Calculated properties

BaRhAsO6 (space group P312), on the lattice of BaRhSbO6 by HISS => max. atomic spin moment ms 1.123 μB
Sr₂TiS₈O₂₈ (space group P2₁/c, no. 14) by DFT (r2SCAN) => average volume per atom 15 Å^3/atom